r2SCAN+U, at the ground state's structure predicts that Sr3(BO3)2 (R-3c, #167) has a predicted Ce³⁺ 5d level position below the host CBM of 1.04 eV.